{"formula": "C49 hafnium digermanide (021) on a NiAs-type rhodium monotelluride (10-10) substrate", "xc": "r2SCAN+rVV10", "work of separation [J/m2]": 1.07, "minimum distance across the interface d_min [Å]": 2.62, "contact potential difference (CPD) [eV]": -0.14}